| Crystal | Symmetry | Theory | Mobility of holes at 600 K by AMSET [cm²/(V s)] | Peak power factor with holes at 600 K by AMSET [μW/(cm K²)] | Seebeck coefficient with 10¹⁹ holes per cm³ at 600 K by AMSET [μV/K] | Peak figure of merit with holes at 600 K for an assumed lattice | Mobility of holes at 600 K by AMSET along the second-best axis [cm²/(V s)] | Rate at which polar phonons scatter holes in the pure crystal at 600 K [per ps] |
|---|---|---|---|---|---|---|---|---|
| monoclinic BaSn<sub>3</sub>S<sub>4</sub> | Pm | AMSET without the carriers' screening of phonons (r2SCAN's bands fitted to HSE06's, with spin-orbit coupling) | 19 | 4.5 | 311 | 0.24 | 24 | 192.0 |